Simulation summary

Within r²SCAN, magnesium hexafluorozirconate (#225) is found to have a bulk modulus B_0 of 82 GPa.
Na3CuF6 (#206) was studied in r²SCAN+U, where its bulk modulus B_0 equals 51 GPa.
MgIr4B3 (#47) was studied in r²SCAN, where its bulk modulus B_0 equals 250 GPa.
La4GeBiTe2 (P2/m) was studied in r²SCAN+rVV10, where its bulk modulus B_0 equals 58 GPa.
SrZnS2 (#62) was studied in r²SCAN, where its bulk modulus B_0 equals 45 GPa.
SrMg2Zn9 (#166) was studied in r²SCAN, where its bulk modulus B_0 equals 70 GPa.
Cd3Y4Fe2 (#10) was studied in MACE-MPA-0 (machine-learned potential), where its bulk modulus B_0 equals 51 GPa.
CeTmRu (#62) was studied in r²SCAN, where its bulk modulus B_0 equals 62 GPa.
Within r²SCAN, weberite-type Gd3NbO7 (#20) is found to have a bulk modulus B_0 of 142 GPa.
Within MACE-MPA-0 (machine-learned potential), Nb2TiGeC4 (P3m1) is found to have a bulk modulus B_0 of 154 GPa.
Within r²SCAN, Zr31GeN32 (#221) is found to have a bulk modulus B_0 of 255 GPa.
Within r²SCAN+rVV10, C10H16O4S2 (#2) is found to have a bulk modulus B_0 of 16 GPa.
Within r²SCAN, CaAg2 (Imma) is found to have a bulk modulus B_0 of 56 GPa.
Within PET-OMAD-S (machine-learned potential), TiAgAl2 (#123) is found to have a bulk modulus B_0 of 106 GPa.
Within r²SCAN+rVV10, ordered Sr0.25Ca0.75SnO3 (#6) is found to have a bulk modulus B_0 of 169 GPa.
YMoN3 (#63) was studied in r²SCAN, where its bulk modulus B_0 equals 154 GPa.
Nb (Im-3m) was studied in PET-MAD, Reuss's bound at 300 K, on a structure that the potential relaxed and DFT didn't, where its bulk modulus B_0 equals 109 GPa. Experiment gives it a bulk modulus of 168 GPa (adiabatic).
Within r²SCAN+U, Nb2MoO6 (#12) is found to have a bulk modulus B_0 of 216 GPa.
GeSiS3 (#14) was studied in r²SCAN+rVV10, where its bulk modulus B_0 equals 21 GPa.
Ba7MnFe6F34 (#12) was studied in r²SCAN+U, where its bulk modulus B_0 equals 57 GPa.
NaBa2Cu3S5 (#12) was studied in r²SCAN, where its bulk modulus B_0 equals 53 GPa.
Within r²SCAN, palladium sulfide (#131) is found to have a bulk modulus B_0 of 111 GPa.
Ba2Zn11Mn2As2Te6Se6 (#115) was studied in r²SCAN+rVV10, where its bulk modulus B_0 equals 56 GPa.
Within r²SCAN, Ta3Fe (P4/mmm) is found to have a bulk modulus B_0 of 203 GPa.